Computed values

Q: What does DFT-r2SCAN give for chromium nitride [P-6m2, hexagonal]?
A: The net spin moment is 0.00 μB/atom.

Task: estimate the DFT-r2SCAN result for LaRhGa2 [P21/m].
Answer: ρλ product along the least favorable axis 18.0 ×10⁻¹⁶ Ω m²

Q: What does r²SCAN+rVV10 give for NaZn2GaSe4 [I-42m, tetragonal]?
A: The cell volume per atom is 24.3 Å^3/atom.

Q: What does r²SCAN+rVV10 give for P63/mmc YCuO2(11-22) on F-43m InAs(100)?
A: The ideal work of separation is 0.95 J/m2, the shortest distance across the interface is 2.15 Å and the dipole-induced potential shift at the interface is -0.77 eV.

Task: estimate the HSE06 with r²SCAN's spin-orbit shift result for monolayer CdI2 stacked on monolayer HfSSe.
Answer: calculated band gap E_g of the bottom layer 1.41 eV and calculated band gap E_g of the top layer 3.12 eV

Q: What does r²SCAN+rVV10 with HSE06 band edges give for a La_Sr center in SrIn2Se4 [Fddd, orthorhombic] (8a (0.12, 0.12, 0.12), allowed μ_i giving the lowest defect ΔH_f) (remark: further charges may be stable)?
A: The formation energy E_f of the defect with charge +1 for a Fermi level at the top of the valence band is -1.42 eV.

Q: What does DFT-r2SCAN give for Y3In [Pm-3m, cubic]?
A: The mean Bader atomic volume of yttrium is 23.8 Å³ and the mean Bader atomic volume of indium is 44.4 Å³.

Q: What does DFT-r2SCAN give for InGa3P2Sb2 [P-4m2, tetragonal] (-1% equibiaxial strain in (001))?
A: The lowest zone-center optical phonon frequency (negative if imaginary) is 52.02 cm⁻¹.

Q: What does DFT-r2SCAN give for RbSeO3F [Pnma, orthorhombic]?
A: The mean Bader atomic volume of rubidium is 26.3 Å³, the mean Bader atomic volume of selenium is 8.7 Å³, the mean Bader atomic volume of oxygen is 18.4 Å³ and the mean Bader atomic volume of fluorine is 16.2 Å³.

Q: What does r²SCAN+rVV10 give for NaBaMg2Cl7 [Imma, orthorhombic]?
A: The cell volume per atom is 25.0 Å^3/atom.

Q: What does DFT-HSE06 give for a neutral Ir vacancy (site 1 of 2) in Ir2Ni [Pnma] (24-atom cell, Ir-rich) (remark: doubtful: it includes the strain energy of another functional's geometry)?
A: The formation energy is 1.78 eV.

Q: What does DFT-r2SCAN give for BaAg2P4 [Fddd, orthorhombic]?
A: The real part ε_1 of the complex permittivity for 633 nm light is 12 and the imaginary part of the dielectric function at 633 nm is 5.8.